* Hf4C3N (space group R-3m, No. 166): isotropic Eliashberg theory in r2SCAN r2SCAN-based critical temperature within the isotropic Migdal–Eliashberg formalism 0.0 K